First-principles data

Task: estimate the PBE result for hexagonal PdS (P63/mmc).
Answer: volume of the unit cell 65.91 Å³, number of atoms in the cell 4 and volume per atom 16.48 Å³

Task: estimate the EAM (force field) result for tetragonal WMoCuAl5 (P4/mmm).
Answer: cell volume (Z = 1) 129.0 Å³

Task: estimate the r²SCAN result for monoclinic NiMnTi2N4 (P21/m).
Answer: volume of the unit cell (16 atoms) 172.5 Å³

Q: What does HSEsol give for In3SbS6 (P21/m)?
A: The volume of the conventional unit cell (20 atoms) is 458.2 Å³ and the volume per atom is 22.91 Å³.

Q: What does HSE12s give for rhombohedral Nb2V3Al (R-3m)?
A: The volume of the unit cell (hexagonal axes, 18 atoms) is 269.4 Å³.

Q: What does HSE06 give for monoclinic LiBiP4O12 (C2/c)?
A: The unit cell volume (Z = 4) is 924.5 Å³.

Q: What does r²SCAN give for orthorhombic Sc3Rh4As4 (Immm)?
A: The unit cell volume (22 atoms) is 361.5 Å³.

Q: What does r²SCANh give for monoclinic In3AlN4 (Cm)?
A: The unit cell volume is 224.8 Å³ and the number of formula units Z is 2.

Task: estimate the LDA result for BaFeO3 (Pm-3m).
Answer: unit cell volume (Z = 1) 57.76 Å³ and volume per atom 11.55 Å³

Q: What does PBEsol give for Pd (Fm-3m)?
A: The cell volume V is 58.46 Å³ and the number of atoms in the cell is 4.

Task: estimate the r²SCAN result for CaMn3V4O12 (Im-3).
Answer: cell volume V 400.8 Å³ and number of atoms in the cell 40

Task: estimate the r²SCAN result for tetragonal TlPb4Se5 (I4/m).
Answer: cell volume (Z = 2) 583.2 Å³

Q: What does BEEF-vdW give for orthorhombic Ca2Zn4B4ON (Cmmm)?
A: The conventional cell volume (24 atoms) is 304.2 Å³ and the volume per atom is 12.67 Å³.

Task: estimate the r²SCAN+SOC result for hexagonal Au2Bi3 (P63/mmc).
Answer: volume of the conventional unit cell 276.1 Å³, number of atoms in the cell 10 and volume per atom 27.61 Å³

Task: estimate the PBE result for full-Heusler MnPd2Sb.
Answer: unit cell volume (Z = 4) 271.5 Å³

Task: estimate the r²SCAN result for DySnSbO6 (P312).
Answer: unit cell volume 117.5 Å³ and number of atoms in the cell 9